Computed values

Ba<sub>2</sub>SrAsN (Cmcm)
functional: HSE06 hybrid DFT
unit cell volume: 586.2 Å³
number of atoms in the cell: 20